DFT results

harmonic phonons (r²SCAN+U, with PBEsol+U's Born charges) gives NiRb2O2 in I4/mmm a ratio of the lowest phonon gap's upper edge to its lower (1 if there is no gap) by r2SCAN+U of 1.07, a zero-point energy by r2SCAN+U of 39.0 meV per atom, a vibrational entropy at 298 K by r2SCAN+U of 183.0 J/(mol K) and a harmonic heat capacity at 298 K by r2SCAN+U of 110.0 J/(mol K).